Calculated properties

When BaSrFe2O6 (Fm-3m) is calculated with PET-OMat-S (machine-learned potential), the Voigt–Reuss–Hill shear modulus is 80.55 GPa, the VRH Young's modulus is 197.4 GPa, the ω_max(Γ) of the simulation cell is 465.4 cm-1, the ΔH_mix relative to BaFeO3 (Pm-3m) and SrFeO3 (Pm-3m) is 10.09 meV/atom, the VRH Poisson's ratio is 0.225 and the polycrystalline longitudinal elastic wave velocity vl is 6.288 km/s.

When LaMnSbO6 (P312, #149) is calculated with GGA-PBEsol, the Voigt–Reuss–Hill shear modulus is 57.35 GPa, the VRH Young's modulus is 152.5 GPa, the C11 is 262.4 GPa, the C12 is 131.3 GPa, the C13 is 101.8 GPa and the C33 is 181.9 GPa.